LiK2CsGe4 (Pnma)
functional: DFT-r2SCAN
magnetic moment: 0.00 μB per formula unit

MoBaF6 (R-3)
functional: LDA+SOC
net magnetic moment: 1.99 μB per formula unit

RuMn2C6N6 (P-31m)
functional: HSE12s
magnetic moment: 0.00 μB per formula unit

Heusler Co2MnSb (Fm-3m)
functional: rSCAN
net magnetic moment per formula unit: 6.0 μB

Np2Rb5F12 (P-1)
functional: r2SCAN+U
net magnetic moment: 7.00 μB/formula unit

PtI2 (Pnma)
functional: r2SCAN+rVV10
net moment: 0.00 μB per formula unit

Ta3AlN6 (R-3)
functional: r2SCAN+rVV10
total spin moment: 0.00 μB per formula unit

CeTa3O9 (C2/m)
functional: r2SCAN+U
total magnetic moment: 0.00 μB per formula unit

TaSe2 (C2/m)
functional: optB86b-vdW
magnetic moment: 0.00 μB/formula unit

Co15Ni2Pd (P-31m)
functional: DFT-r2SCAN
net magnetic moment per formula unit: 29.45 μB

AuBe5-type ZrNi5 (F-43m)
functional: LAK
net moment: 1.94 μB per formula unit

Co3NaS4 (P-3m1)
functional: DFT-r2SCAN
net moment: 0.00 μB/formula unit

TlInS2-III (P63/mmc)
functional: r2SCAN+rVV10
magnetic moment per formula unit: 0.00 μB

NbAg3S4 (P-43n)
functional: r2SCAN+rVV10
total spin moment per formula unit: 0.00 μB

Co7Al3 (C2/m)
functional: DFT-r2SCAN
magnetic moment: 10.59 μB per formula unit

Cu4RhFe (Amm2)
functional: HISS
remark: another spin order may be lower
magnetic moment per formula unit: 3.89 μB

Sc2O3 (C2/m)
functional: DFT-r2SCAN
total spin moment: 0.00 μB per formula unit

Nb5B3 (P6_3/mmc)
functional: DFT-r2SCAN
net magnetic moment per formula unit: 0.00 μB

Ti2HfSc2C4 (C2/m)
functional: DFT-r2SCAN
remark: the magnetic order is undecided
net magnetic moment: 0.70 μB/formula unit

RuBa10O11 (Immm)
functional: DFT-r2SCAN
net magnetic moment: 0.00 μB per formula unit

AlRe2YC (Cmcm)
functional: DFT-r2SCAN
net moment per formula unit: 0.00 μB

NaNi2O3 (C2/m)
functional: DFT-r2SCAN
remark: another spin order may be lower
total spin moment: 2.54 μB/formula unit

FeTa3Zr2 (R-3m)
functional: DFT-r2SCAN
magnetic moment per formula unit: 0.00 μB

Cu3Se2O6F2 (C2/m)
functional: r2SCAN+U+rVV10
magnetic moment: 0.00 μB per formula unit

epsilon-GaSe
functional: r2SCAN+rVV10
magnetic moment: 0.00 μB/formula unit

Hf6BaN9 (P2/m)
functional: DFT-r2SCAN
remark: the magnetic order is undecided
net magnetic moment per formula unit: 0.54 μB

CrZr3Si4C8 (P1)
functional: optB88-vdW
remark: another spin order may be lower
net magnetic moment: 0.69 μB per formula unit

CrMoW (P3m1)
functional: DFT-r2SCAN
magnetic moment: 0.2 μB per formula unit

ZnMg4O5 (I4/mmm)
functional: DFT-r2SCAN
magnetic moment: 0.00 μB per formula unit

RuMo (Pm-3m)
functional: DFT-PBEsol
remark: another spin order may be lower
magnetic moment: 0.51 μB per formula unit

AgRuF6 (P-31c)
functional: DFT-HSE06
remark: other calculations of this phase find no net moment
magnetic moment per formula unit: 3.00 μB

PbAu2Gd (Fm-3m)
functional: DFT-r2SCAN
remark: another spin order may be lower
total magnetic moment: 7.13 μB per formula unit